Computed values

r2SCAN+rVV10 gives NbSeS2 (P21/m) a unit cell volume of 153.3 Å³ and a number of formula units Z of 2. PET-OMAD-S (machine-learned potential) predicts that tetragonal Zr₂Si (dizirconium silicide) (No. 140) has a volume of the unit cell (Z = 4) of 226.1 Å³. DFT (PBEsol) gives tetragonal Zr₃Mg (No. 139) a unit cell volume (Z = 2) of 173.0 Å³. DFT (PBEsol) gives GaAlNSb (P2221) a unit cell volume (8 atoms) of 146.1 Å³. MS0 predicts that tetragonal CuIr (No. 129) has a unit cell volume of 50.32 Å³ and a number of atoms in the cell of 4. DFT (PBEsol) predicts that Ga3AlN3Sb (R3m) has a unit cell volume (hexagonal axes, 24 atoms) of 353.2 Å³. r2SCAN+rVV10 predicts that Ni3GeS (Pmc21) has a conventional cell volume (Z = 2) of 133.3 Å³. SevenNet-l3i5 (machine-learned potential) predicts that tetragonal PdAgNaH₄ (No. 119) has a cell volume V (Z = 2) of 165.9 Å³. DFT (PBE) predicts that orthorhombic NiCo₂Si₆ (No. 63) has a unit cell volume (36 atoms) of 468.4 Å³ and a volume per atom of 13.01 Å³. PET-OMat-S (machine-learned potential) predicts that monoclinic Ga₇Zr₃ (No. 12) has a cell volume V of 357.8 Å³ and a number of atoms in the cell of 20. rev-vdW-DF2 gives hexagonal Ge₃Sn₃N₈ (No. 174) a unit cell volume of 205.6 Å³ and a number of formula units Z of 1. DFT (PBEsol) gives BaCuZnGa2 (I-4m2) a volume of the unit cell (Z = 2) of 205.0 Å³. PBE+U predicts that monoclinic Re₃Gd₂Ge₂Si₂ (No. 14) has a cell volume V of 309.1 Å³, a number of atoms in the cell of 18 and a volume per atom of 17.17 Å³. HSEsol gives Cd8Si8Sb15P (C2) a unit cell volume of 1836 Å³ and a number of formula units Z of 2. r2SCAN0 predicts that Cs2HfCl4Br2 (I4/mmm) has a unit cell volume of 597.6 Å³ and a number of formula units Z of 2. WC predicts that cubic AgTi (No. 221) has a unit-cell volume (2 atoms) of 33.96 Å³. DFT (r2SCAN) predicts that monoclinic Ta₃YN₆ (No. 14) has a unit cell volume of 981.6 Å³ and a number of formula units Z of 8. DFT (r2SCAN) gives tetragonal InCa₅Ge₂ (No. 140) a volume of the unit cell of 937.3 Å³ and a number of formula units Z of 4. r2SCAN+U gives orthorhombic PdCu₃O₄ (No. 65) a cell volume of 179.7 Å³, a number of atoms in the cell of 16 and a volume per atom of 11.23 Å³. r2SCAN+rVV10 gives orthorhombic BeBa₂P₂ (No. 72) a unit cell volume (20 atoms) of 528.8 Å³. PET-OMAD-S (machine-learned potential) predicts that tetragonal Al₃CuP₂Se₂ (No. 115) has a unit cell volume (8 atoms) of 166.7 Å³. DFT (PBEsol) gives WMoRuPt (Pmmm) a cell volume (Z = 1) of 58.62 Å³ and a volume per atom of 14.66 Å³. DFT (r2SCAN) gives ZnRh2Se4 (Fd-3m) a unit-cell volume (Z = 8) of 1142 Å³. DFT (PBEsol) predicts that hexagonal AgCo (No. 187) has a volume of the unit cell (Z = 1) of 27.59 Å³. PBE+D3(BJ) gives HfSTe (P3m1) a cell volume V of 75.35 Å³ and a number of formula units Z of 1. rev-vdW-DF2 predicts that Si3CSn2 (P3m1) has a volume of the unit cell (Z = 1) of 126.8 Å³ and a volume per atom of 21.14 Å³. r2SCAN-L predicts that orthorhombic AlGa₂P₂As (No. 69) has a unit cell volume (24 atoms) of 416.3 Å³. DFT (r2SCAN) predicts that beta-trimagnesium diarsenide (No. 164) has a unit cell volume (Z = 1) of 106.1 Å³ and a volume per atom of 21.22 Å³. r2SCAN+U gives tetragonal MnNiMgF₆ (No. 102) a cell volume V (Z = 2) of 210.8 Å³. DFT (r2SCAN) predicts that VWC2 (Imm2) has a volume of the conventional unit cell of 79.11 Å³ and a number of formula units Z of 2. SevenNet-l3i5 (machine-learned potential) gives hexagonal Ga₆BSi₂ (No. 189) a cell volume of 147.7 Å³ and a number of atoms in the cell of 9. DFT (PBEsol) gives monoclinic BiSbS₂O₆F₂ (No. 6) a volume of the unit cell (12 atoms) of 206.5 Å³ and a volume per atom of 17.21 Å³.